Computed values

[r²SCAN] intermetallic Ag2ZnAl in P4/mmm: volume = 15.7 Å³ per atom
[r²SCAN] Ta3Co5B2 (tantalum cobalt boride) in P4/mbm: mean Bader charge (Ta) = 1.23 e, mean Bader charge (Co) = -0.48 e, mean Bader charge (B) = -0.65 e
[HSE06] Tb2CBrCl in P3m1 (remark: 4f levels left out): calculated least direct gap = 1.48 eV
[HSE06] KPrO2 (potassium praseodymium oxide) in R-3m, p-type conduction: Seebeck coefficient at 900 K (doping 1e+18 per cm³) = 944 μV/K, Seebeck coefficient at 900 K (doping 1e+19 per cm³) = 746 μV/K, Seebeck coefficient at 900 K (doping 1e+20 per cm³) = 548 μV/K, Seebeck coefficient at 900 K (doping 1e+21 per cm³) = 350 μV/K
[r²SCAN] Zr2N in P-3m1: shear modulus = 72.5 GPa, Young's modulus = 189 GPa, Poisson ratio = 0.30, density = 6.65 g/cm³, hydrostatic bulk modulus = 159 GPa, universal anisotropy index = 3.3
[PBEsol] intermetallic NiAl4Sn in P4/mmm: elastic constant C33 = 146.8 GPa, elastic constant C44 = 30.87 GPa, Poisson's ratio (Hill average) = 0.315, longitudinal speed of sound in a polycrystal = 5.573 km/s, transverse speed of sound in a polycrystal = 2.899 km/s, elastic Debye temperature = 366.5 K
[PBEsol] intermetallic RuCo2Al3 in P4/mmm: volume = 12.0 Å³ per atom
[r²SCAN+U] rock-salt MnO in Fm-3m, (100) surface, ending in MnO over MnO: moment within spheres of topmost atoms (Mn) = 4.22 μB
[PBEsol] (10-10) intermetallic ScPt3Al2 surface in P6_3/mmc, 3.7 Å thick: surface energy = 2.03 J/m²
[r²SCAN+U] NiV2O6 in Amm2: nearest neighbours (V–O) = 1.57 Å, nearest neighbours (Ni–O) = 1.94 Å
[PBEsol] VRh2Ag in Ama2: lowest optical phonon at the zone centre (negative if imaginary) = 29.50 cm⁻¹
[r²SCAN+U] VO(H2PO4)2 in P4/ncc: mean spins with what they induce (V) = 1 μB
[r²SCAN] SrAl2Ge2O8 in P-3: vibrational free energy (50 K) = 79 meV/atom, vibrational free energy (100 K) = 77 meV/atom, vibrational free energy (200 K) = 68 meV/atom, vibrational free energy (298 K) = 53 meV/atom, vibrational free energy (600 K) = -29 meV/atom, vibrational free energy (1000 K) = -191 meV/atom
[SCAN] SrSiN2 in Cmce: formation energy = -1.39 eV per atom
[r²SCAN shifted to the HSE06 gap] Sr3CuSb2O9 in C2/m: calculated onset above band gap = 0.19 eV, onset of direct absorption at 10 per μm = 3.48 eV, direct absorption at 589 nm = 0.00 per μm, efficiency of an ideal solar cell 0.5 μm thick by direct absorption = 12.8 %
[r²SCAN] SnGe3Si10 in R3m: volume = 21.5 Å³ per atom
[r²SCAN] intermetallic Ni3Al5 in C2/c: absorption of a small sphere in water (400 to 700 nm) = 13 μm²/μm³, absorption of a small sphere in water (700 to 1350 nm) = 4.3 μm²/μm³
[HSE06] SnGe in P63mc: calculated band gap with spin-orbit coupling = 0.00 eV
[PBEsol+SOC] intermetallic Hf5Pd in P4/mmm: density of states within about 0.2 eV of the Fermi level = 1.046 states/eV per atom
[r²SCAN] intermetallic Pt9Cu2Ag in P4/mmm: resistivity times mean free path along worst axis = 8.23 ×10⁻¹⁶ Ω m²
[r²SCAN+U+rVV10] K2TlCrBr6 (potassium thallium chromium bromide) in P2_1/c: field gradient Vzz (Cr) = 0.60 ×10²¹ V/m², field gradient's asymmetry (Cr) = 0.59, quadrupole coupling size (Cr) = 2.19 MHz, highest NQR line (Cr) = 1.16 MHz
[r²SCAN] CaBi2 on diamond(111): interface energy = 3.88 J/m²
[r²SCAN] SnGeO4 in Cmmm, calculated at 600 K: median free path (heat carriers) = 25 nm, median speed (heat carriers) = 4.3 km/s, median lifetime (heat carriers) = 5.4 ps
[r²SCAN] Mg2Ir2Si (magnesium iridium silicide) in P4/mbm: mean Bader basin volume (Mg) = 5.8 Å³, mean Bader basin volume (Ir) = 28.8 Å³, mean Bader basin volume (Si) = 11.9 Å³